HfZr2AlC (space group Cmc21) / r2SCAN / mean bond length at the Hf site for 2-fold coordination: 2.264 angstrom